Simulation summary

Formula & Case & Method & Defect formation energy at mid-gap [eV] \\
\hline
sphalerite-type CdTe & substitutional iron on the cadmium site (Fe_Cd), in the growth environment that most promotes this defect & r²SCAN+rVV10 with HSE06 band edges & 0.49 \\